α-GeTe (R3m); PBEsol; volume of the unit cell (hexagonal axes, Z = 3) 157.4 Å³